GaRhO3 (R-3c), random alloy
functional: DFT-HSE06
computed Eg (with SOC): 3.14 eV

CaMo0.5Se0.5O4 (I41/a), random alloy
functional: DFT-HSE06
computed Eg (with SOC): 5.17 eV